{"compound": "dititanium nitride (Ti2N)", "space_group": "P-3m1", "method": "r2SCAN", "conventional cell volume (3 atoms) [Å³]": 37.04, "volume per atom [Å³]": 12.35}
{"compound": "V2IrO7", "space_group": "Pnna", "method": "r2SCAN+rVV10", "conventional cell volume (Z = 4) [Å³]": 408.8}